Computed values

With r²SCAN+rVV10 shifted to the HSE06 gap, we obtain for SnS (I4/m, no. 87) a calculated absorption onset relative to the band gap of 0.61 eV, a direct absorption onset at α = 10 μm⁻¹ of 2.37 eV, a direct contribution to the absorption coefficient at 589 nm of 6.8 per μm and a photovoltaic efficiency limit of a 0.5 μm film from direct optical transitions of 14.9 %.
Calculations on ZrSc₄N₂ (C2/m, no. 12) with r2SCAN yield a ΔH_f of -1.23 eV per atom.
With r²SCAN+rVV10, we obtain for CuAu-ordered InCuSe₂ an elastic stiffness C11 of 104 GPa, an elastic stiffness C12 of 35.9 GPa, an elastic stiffness C13 of 55.7 GPa, an elastic stiffness C33 of 82.9 GPa, an elastic stiffness C44 of 31.6 GPa and an elastic stiffness C66 of 13.1 GPa.
Calculations on Al₂PtRu (P4/mmm, no. 123) with r²SCAN+rVV10 yield a calculated energy gap of 0.00 eV.
With vdW-DF-cx, we obtain for Cu8Co (I4/mmm) an electronic density of states near the Fermi level (within about 0.2 eV) of 0.718 states/eV per atom, a degree of spin polarisation around E_F of -59.01 % and a highest spin magnetic moment among all atomic sites of 1.181 Bohr magnetons.
Calculations on AuCa₂ (Cmce, no. 64) with rev-vdW-DF2 yield a calculated energy gap of 0.00 eV.
Calculations on HfCs₂Cl₄Br₂ (C2/m, no. 12) with r²SCAN+D3(BJ) yield a frequency of the lowest Γ-point optical mode (negative values denote imaginary frequencies) of 39.16 cm-1, an average high-frequency dielectric constant of 3.049 and a directionally averaged long-wavelength refractive index of 1.746.
Calculations on the HfIn₂Cl₂Br₄ (0 0 1) surface (C2/m, no. 12) (6.0-Å-thick slab) with HSE06 yield a surface energy σ of 0.03 J/m².
When unstrained ZrO2 (phase not stated) is measured, the thermal conductivity is 0.0195 W/(cm K) (ceramic, 298 K), the thermal conductivity is 2 W/(m K) (typical value) and the thermal conductivity is 2 W/(m K) (ceramic, stabilised). With r2SCAN, we obtain for rutile-type ZrO₂ (ε_biax = +1% in the (001) plane) a frequency of the lowest Γ-point optical mode (negative values denote imaginary frequencies) of 125.0 cm-1, an isotropic average of the lattice thermal conductivity tensor at room temperature of 16.94 W/mK, a κ_ph(300 K) perpendicular to the c axis of 14.56 W/mK, a c-axis lattice thermal conductivity at room temperature of 21.70 W/mK and a direction-averaged lattice contribution to the thermal conductivity at room temperature with every element isotopically pure of 17.19 W/mK.
With r²SCAN+D4, we obtain for Ta₇S₁₂ (C2/m, no. 12) a rigidity modulus of 35 GPa and an E of 90 GPa.
With HSE06, we obtain for Cu₃LiRb₂F₁₂ (R3̄m, no. 166) a calculated minimum direct band gap of 3.04 eV.
Calculations on CrIn₂CdCl₆ (I4/m, no. 87) with HSE06 yield a calculated minimum direct band gap of 2.88 eV.
With r²SCAN+rVV10, we obtain for Ag₃Co(NH₃)₂(CN)₆ (C2/c, no. 15) an electron effective mass along a direction 5° from the reciprocal axis c* of 1.6 mₑ, an electron effective mass along the b axis of 2.2 mₑ and an effective electron mass at 5° to the a direction of 10 mₑ.
With r2SCAN, we obtain for Pd₃Hf₂Mg (P3̄m1, no. 164) an EFG V_zz (Mg) of 0.26 ×10²¹ V/m², an EFG asymmetry parameter η at the Mg site of 0.00, a magnitude of e²qQ/h at the Mg site of 1.23 MHz and a highest Mg NQR frequency of 0.369 MHz.
Calculations on Sr6YSc(BO3)6 (R-3) with r2SCAN yield an electron Fröhlich coupling constant of 6.03 and an effective LO phonon energy ħω_LO of 56 meV.
Calculations on Sr6Ni2RuO12 (C2/m) with HSE06 yield a calculated spin-resolved band gap (one channel) of 2.85 eV.
With r²SCAN+rVV10, we obtain for Al₂Ba₃P₄ (C2/c, no. 15) (at T = 600 K) a single-grain lattice thermal conductivity κ_l (a axis, 100 nm grain) of 0.78 W/mK, a κ_L ∥ b (within one 100 nm grain) of 0.91 W/mK and a lattice thermal conductivity along the c axis within a single 100 nm grain of 0.81 W/mK.
With PET-MAD-S 1.6 (machine-learned potential), we obtain for TiAg₂Li₂S₄ (C222, no. 21) a frequency of the lowest Γ-point optical mode (negative values denote imaginary frequencies) of -157.5 cm-1.
Calculations on SmRh3Si2 (P6/mmm) with r2SCAN yield an average volume per atom of 16.1 A^3/atom.
With r²SCAN+rVV10, we obtain for Pd(111) on top of Ta-terminated tungsten carbide-structured TaN(101̄1) an interface distance d_int of 2.21 Å.
Calculations on AlFe₇ (I4/mmm, no. 139) with PBEsol yield a resistivity ρ_a at room temperature of 41 uOhm cm and a resistivity ρ_c at room temperature of 72 uOhm cm.
Calculations on BiCuMo2O8 (P1) with r2SCAN yield a splitting of the top two valence bands of 0.56 eV.
Calculations on W2RhIr9 (P4/mmm) with r2SCAN yield a real part of the dielectric constant at a wavelength of 633 nm of -9.6 and an imaginary relative permittivity (2nk) at 633 nm of 43.
With PBEsol+D3(BJ), we obtain for ZnHgCd₂Se₄ (Pmm2, no. 25) an electron effective mass of 0.04 mₑ.
Calculations on Ga₃ZnMg₃Ge₂ (P6̄2m, no. 189) with r2SCAN yield a ΔH_f of -0.10 eV per atom.
With r2SCAN, we obtain for Rh₅HfY₄ (P4/mmm, no. 123) (+0.5% [001] uniaxial strain) an electronic density of states near the Fermi level (within about 0.2 eV) of 0.462 states/eV per atom and a uniaxial stress (tension positive) of 0.861 GPa.
With r2SCAN, we obtain for LaFe2Ga8 (Pbam) a net magnetic moment μ of 0.00 μ_B/atom.
Calculations on the Sn₄CaTe₅ (1 1 2) surface (I4/mmm, no. 139) (top layer a half-occupied layer of CaTe, then SnTe) with r²SCAN+rVV10 yield a surface energy σ of 0.41 J/m².
Calculations on La5Mg2Al (I4/mmm) with r2SCAN yield an EFG V_zz (Mg) of 0.61 ×10²¹ V/m², an EFG asymmetry parameter η at the Mg site of 0.26, a magnitude of e²qQ/h at the Mg site of 2.94 MHz, a highest Mg NQR frequency of 0.871 MHz, an EFG V_zz (Al) of -0.33 ×10²¹ V/m² and an EFG asymmetry parameter η at the Al site of 0.00.
Calculations on AlAsS₃Se (P1, no. 1) with SevenNet-l3i5 (machine-learned potential) yield a modulus of rigidity (Hill average) of 8.85 GPa, a VRH Young's modulus of 21.12 GPa, a Poisson's ratio (Voigt–Reuss–Hill average) of 0.194, a longitudinal wave velocity of the polycrystalline aggregate of 2.816 km s⁻¹, a speed of sound (shear waves, polycrystal) of 1.736 km s⁻¹ and a θ_D from the mean sound velocity of 192.2 K.
With r2SCAN, we obtain for Cd₂HgS₃ (Cc, no. 9) a κ_ph,a (300 K, r2SCAN BTE) of 1.24 W/mK, a κ_ph(300 K) parallel to b from the Peierls–Boltzmann equation at the r²SCAN level of 1.05 W/mK, a lattice thermal conductivity κ_L in the c direction at room temperature from the phonon BTE with the r2SCAN functional of 1.31 W/mK, a r2SCAN BTE mean free path Λ_50 at 50% thermal conductivity accumulation at room temperature of 12.2 nm, a κ_L (avg., isotopically pure, 300 K, r2SCAN-BTE) of 1.21 W/mK and a relative weight of four-phonon processes in the scattering of heat-conducting phonons at room temperature (r2SCAN Boltzmann transport) of 31.9 %.
With r2SCAN, we obtain for Nb₈K₃O₂₁ (P6₃/mcm, no. 193) a mean K Bader volume of 19.3 Å³, a mean Nb Bader volume of 9.2 Å³ and a mean O Bader volume of 14.6 Å³.